DFT results

## NiSi in Pmmn, (001) surface, ending in Ni over Si
r²SCAN results
tensile surface stress averaged over directions: 0.9 N/m

## Tl3VO4 in Imm2, -0.75% uniaxial strain along [100]
r²SCAN results
computed smallest direct gap: 2.893 eV

## Y₂GaSb in Cmcm
r2SCAN+rVV10 results
absorption of a small sphere in water (400 to 700 nm): 15 μm²/μm³
absorption of a small sphere in water (700 to 1350 nm): 6.1 μm²/μm³

## CsMnRu₂O₈ in P1̄
r²SCAN results
hole mass (at 2° from b): 1.1 m_e
hole mass (at 6° from the normal to the bc plane): 3.6 m_e
hole mass (normal to the ab plane): 16 m_e

## Ca2CoIr3Ge4 in P-4m2
r²SCAN results
electrons per atom (filled shells, Ge 4p): 3.0
band centre from the Fermi level (filled shells, Ge 4p): -4.01 eV

## TlInCr2O8·2H2O in C2/m
r²SCAN results
nearest neighbours (O–H): 0.98 Å
nearest neighbours (Cr–O): 1.61 Å
nearest neighbours (In–O): 2.13 Å
nearest neighbours (Tl–O): 2.78 Å

## Ag2ZnI4 in Pmn21
r2SCAN and r2SCAN+rVV10 results
electronic permittivity: 4.50
ionic permittivity: 1.71
refractive index: 2.12
birefringence: 0.051
reflectance below the gap: 0.129
electronic polarisability: 31.3 Å³ per formula unit

## Cs₂MnSe₃ in Cmcm
r2SCAN+rVV10 results
quadrupole coupling size (Mn): 13.1 MHz
highest NQR line (Mn): 3.80 MHz

## HgNpCl₃ in P1̄
r2SCAN+rVV10 results
hole mass (at 4° from [101]): 18 m_e
hole mass (at 9° from [1−1−1]): 26 m_e

## LaAcNi2Sb2 in P-3m1
r²SCAN results
field gradient Vzz (Ni): 5.42 ×10²¹ V/m²
field gradient's asymmetry (Ni): 0.00
quadrupole coupling size (Ni): 21.2 MHz
highest NQR line (Ni): 10.6 MHz
field gradient Vzz (Sb): -4.64 ×10²¹ V/m²
field gradient's asymmetry (Sb): 0.00

## TlCa₃Fe₂O₈ in Pmm2
HSE06 results
computed band gap: 0.0 eV

## Lu₃Rh₉Sn₃Si₂ in P6̄2m
r²SCAN results
interband ε2 (3 eV): 11
interband ε2 (5 eV): 9.9